Simulation summary

| compound | space group | system | theory | remark | result |
|---|---|---|---|---|---|
| Ba5LaO6 (barium lanthanum oxide) | C2/m | - | r²SCAN | - | dip position in the reflection spectrum 710 nm; dip reflectivity R_dip 1 % |
| C12H18Br2N2O2 | P-1 | - | r²SCAN+rVV10 | - | C 2p electron count per atom (filled states) 2.8; occupied C 2p band center relative to the valence band maximum -5.41 eV; H 1s electron count per atom (filled states) 0.6; occupied H 1s band center relative to the valence band maximum -6.02 eV; O 2p electron count per atom (filled states) 5.0; occupied O 2p band center relative to the valence band maximum -3.59 eV |
| ordered Rb0.5K0.5CdP | P-3m1 | - | r²SCAN+rVV10 | - | mass-specific isochoric heat capacity at 298 K 0.346 J/(g K) |
| LiIn(CO3)2 | R-3 | - | r²SCAN with spin–orbit coupling | - | spin splitting of the valence band 0.00 meV; spin-splitting parameter α of the valence band 0.00 eV Å; SOC-induced conduction-band spin splitting 0.00 meV; conduction band spin splitting parameter αc 0.00 eV Å |
| MgFeF6 | P-1 | - | r²SCAN+U | - | bulk elastic modulus 29 GPa |
| Rb4MnSbCl12 | P4/mmm | - | r²SCAN+U+rVV10 | - | bandgap calculated with spin–orbit coupling (SOC) 0.19 eV |
| Zn3AlAsS3 | R3m | - | r²SCAN | - | magnetic moment per atom 0.00 μB per atom |
| 1:2 ordered perovskite barium magnesium niobate | - | (01-12) facet, terminated by half a layer of O over BaNbO, from the bulk band edges | r²SCAN | - | valence band maximum below the vacuum level 5.70 eV |
| R-3m KHoS2(0001) on Pnma Ca2GeO4(101) | - | - | r²SCAN+rVV10 | - | work of separation (WoS) 1.16 J m⁻²; d_min (film–substrate) 2.44 Å; interfacial dipole shift -1.30 eV |
| intermetallic CaAu2Zn6 | P4/mmm | - | r²SCAN | metallic, and in good metals electrons carry most of the heat | Pugh ratio (K/G) 3.16; longitudinal sound velocity vL 3.69 km/s; transverse acoustic velocity 1.74 km/s; Debye sound velocity vD 1.96 km/s; Debye temperature θD 226 K; amorphous limit of the lattice thermal conductivity 0.60 W m⁻¹ K⁻¹ |
| lanthanum tungsten nitride | Amm2 | - | r²SCAN | - | plasma energy ħω_p 1.36 eV; r.m.s. Fermi speed 3.53 ×10⁵ m/s; product of resistivity and mean free path 130 ×10⁻¹⁶ Ω m²; lowest Drude plasma frequency 0.13 eV; maximum plasma frequency 1.69 eV; ρλ product along the best axis 85.0 ×10⁻¹⁶ Ω m² |
| chalcopyrite BeSnAs2 | I-42d | - | r²SCAN | - | static dielectric constant κ 13.3 |
| intermetallic TaCo2 | Fd-3m | P = 12 GPa | HISS | - | calculated electronic band gap 0.00 eV |
| YAgO2 (yttrium silver oxide) | P63/mmc | - | r²SCAN | - | energy above the convex hull 0.0 meV atom⁻¹; E_coh 5.65 eV per atom; D_calc 5.76 g/cc |
| CaMnPtGe2 (calcium manganese platinum germanide) | I-4m2 | - | r²SCAN | - | plasma energy ħω_p 2.58 eV; r.m.s. Fermi speed 3.92 ×10⁵ m/s; product of resistivity and mean free path 31.3 ×10⁻¹⁶ Ω m²; lowest Drude plasma frequency 2.15 eV; maximum plasma frequency 2.77 eV; ρλ product along the best axis 27.4 ×10⁻¹⁶ Ω m² |
| FeIrB | Fdd2 | neutral C interstitial, 24-atom cell, from the pure elements | MACE-MPA-0 (machine-learned potential) | - | energy of formation 1.22 eV |